orthorhombic W₂AlB₂ [No. 65]; r2SCAN; total magnetic moment per formula unit: 0.00 μB
cubic Mn₃Co₄AgO₁₂ [No. 204]; r2SCAN (remark: another spin order may be lower); total magnetic moment per formula unit: 18.02 μB
orthorhombic CuPa₂O₆ [No. 64]; r2SCAN; total magnetic moment per formula unit: 0.00 μB
orthorhombic La₂CuInS₅ [No. 62]; r2SCAN; total magnetic moment per formula unit: 0.00 μB
orthorhombic Sr₂Pd₂FeRuGe₄ [No. 21]; r2SCAN (remark: doubtful; another spin order may be lower); total magnetic moment per formula unit: 2.67 μB
tetragonal Na₂Zn₇Sn₂As₈ [No. 137]; r²SCAN+rVV10; total magnetic moment per formula unit: 0.00 μB
hexagonal AcIn₃ [No. 194]; r2SCAN; total magnetic moment per formula unit: 0.00 μB
orthorhombic vanadium(V) oxide (V₂O₅) [No. 59]; HSE06; total magnetic moment per formula unit: 0.00 μB
monoclinic SrEu₂UO₆ [No. 14]; r2SCAN; total magnetic moment per formula unit: 14.0 μB
monoclinic Y₃FeNi [No. 12]; r2SCAN; total magnetic moment per formula unit: 0.00 μB
ZrAuGa2 [P4/mmm]; r²SCAN+rVV10; total magnetic moment per formula unit: 0.00 μB
orthorhombic YAu₃Zn₂ [No. 65]; r2SCAN; total magnetic moment per formula unit: 0.00 μB
hexagonal Fe₈Ni [No. 194]; r2SCAN; total magnetic moment per formula unit: 22.36 μB
tetragonal CaIn₂Se₄ [No. 82]; HSE06+D3; total magnetic moment per formula unit: 0.00 μB
EuMgGa3 [I-4m2]; r2SCAN; total magnetic moment per formula unit: 6.99 μB
CsPbBi [C2221]; r2SCAN; total magnetic moment per formula unit: 0.00 μB